Within hybrid DFT (HSE06), CdMnP [P4/nmm] is found to have a volume of the conventional unit cell of 109.9 Å³ and a number of formula units Z of 2.
Within r2SCAN+D3(BJ)-ATM, La4AsPI4 [C2/m] is found to have a volume of the conventional unit cell of 723.5 Å³, a number of atoms in the cell of 20 and a volume per atom of 36.18 Å³.
Within PET-OMat-S (machine-learned potential), LaNi2Ge2 [I4/mmm] is found to have a volume of the conventional unit cell of 175.2 Å³, a number of formula units Z of 2 and a volume per atom of 17.52 Å³.
Within r2SCAN+rVV10, SrGaSiH [P3m1] is found to have a volume of the conventional unit cell of 73.92 Å³, a number of formula units Z of 1 and a volume per atom of 18.48 Å³.
K2CaSnGeS4 [Cm] was studied in DFT (r2SCAN), where its volume of the conventional unit cell equals 474.1 Å³ and its number of atoms in the cell equals 18.
HfZrTiSe6 [P312] was studied in rev-vdW-DF2, where its volume of the conventional unit cell (9 atoms) equals 214.5 Å³ and its volume per atom equals 23.83 Å³.
Within DFT (r2SCAN), copper(I) antimonide (Cu3Sb) [I4/mmm] is found to have a volume of the conventional unit cell of 115.7 Å³ and a number of atoms in the cell of 8.
Within r2SCAN+rVV10, CsZrCl3 [P63/mmc] is found to have a volume of the conventional unit cell of 282.8 Å³ and a number of formula units Z of 2.
Hf2As3S [P4mm] was studied in DFT (r2SCAN), where its volume of the conventional unit cell (Z = 1) equals 111.0 Å³.
GaSb3Se6 [Cmc2_1] was studied in r2SCAN+rVV10, where its volume of the conventional unit cell equals 1156 Å³ and its number of formula units Z equals 4.
Within DFT (r2SCAN), W3Si2O13 [R-3] is found to have a volume of the conventional unit cell (hexagonal axes, 54 atoms) of 776.0 Å³.
Within PBE+D3(BJ), magnesium tin nitride (MgSnN2) [P-6m2] is found to have a volume of the conventional unit cell of 51.89 Å³ and a number of atoms in the cell of 4.
Within r2SCAN+rVV10, Sc3Bi2Se [C2/m] is found to have a volume of the conventional unit cell (Z = 4) of 587.5 Å³.
Within r2SCAN+rVV10, Al2WSiON4 [P6_3mc] is found to have a volume of the conventional unit cell of 183.2 Å³ and a number of formula units Z of 2.
Ga3AlP2Sb2 [Cm] was studied in PET-OMat-S (machine-learned potential), where its volume of the conventional unit cell equals 403.5 Å³, its number of formula units Z equals 2 and its volume per atom equals 25.22 Å³.
Within DFT (r2SCAN), Nd3SbO7 [Cmcm] is found to have a volume of the conventional unit cell of 643.3 Å³, a number of atoms in the cell of 44 and a volume per atom of 14.62 Å³.
CaZn2Sb2 [P-3m1] was studied in DFT (PBE), where its volume of the conventional unit cell (Z = 1) equals 130.8 Å³.
Within hybrid DFT (HSE06), MgSO [Imm2] is found to have a volume of the conventional unit cell of 87.55 Å³ and a number of atoms in the cell of 6.
SnGe2O5 [P-3] was studied in r2SCAN+rVV10, where its volume of the conventional unit cell (48 atoms) equals 603.8 Å³ and its volume per atom equals 12.58 Å³.
rutile magnesium difluoride [P4_2/mnm] was studied in OFR2, where its volume of the conventional unit cell equals 64.50 Å³ and its number of formula units Z equals 2.
RbZnInBr6 [P312] was studied in r2SCAN+D3(BJ)+SOC, where its volume of the conventional unit cell (9 atoms) equals 306.4 Å³.
Within DFT (r2SCAN), LiGaSeS [I2_12_12_1] is found to have a volume of the conventional unit cell (Z = 4) of 344.8 Å³.
Cs5Rb10Cu15SbO4(AsO4)9 [Cm] was studied in DFT (r2SCAN), where its volume of the conventional unit cell (160 atoms) equals 2930 Å³.
PdO2 [P-3m1] was studied in vdW-DF-cx, where its volume of the conventional unit cell (3 atoms) equals 34.41 Å³ and its volume per atom equals 11.47 Å³.
MnGa2TeS3 [P1] was studied in DFT (r2SCAN), where its volume of the conventional unit cell equals 170.5 Å³, its number of atoms in the cell equals 7 and its volume per atom equals 24.35 Å³.
vanadium(IV) oxide (VO2) [Pbca] was studied in DFT (PBEsol), where its volume of the conventional unit cell equals 238.8 Å³, its number of formula units Z equals 8 and its volume per atom equals 9.951 Å³.
Within HSE06+D3, In2Te2BrI [Cm] is found to have a volume of the conventional unit cell of 473.8 Å³ and a number of formula units Z of 2.
KC [I41/acd] was studied in PBE+D3, where its volume of the conventional unit cell equals 835.3 Å³ and its number of atoms in the cell equals 32.
ZrTiV3Fe [R3m] was studied in hybrid DFT (HSE06), where its volume of the conventional unit cell (hexagonal axes) equals 264.9 Å³, its number of atoms in the cell equals 18 and its volume per atom equals 14.72 Å³.
RuCo2Al [Fm-3m] was studied in DFT (PBEsol), where its volume of the conventional unit cell equals 192.3 Å³ and its number of atoms in the cell equals 16.
Nb4VSi [P4/mcc] was studied in DFT (PBEsol), where its volume of the conventional unit cell equals 198.4 Å³ and its number of atoms in the cell equals 12.
TiGe [P63/mmc] was studied in DFT (r2SCAN) (remark: doubtful), where its volume of the conventional unit cell (Z = 2) equals 85.56 Å³.